Simulation summary

CsLi4BaSrLaAl12N16 (I-4) / r2SCAN / net moment per formula unit: 0.00 μB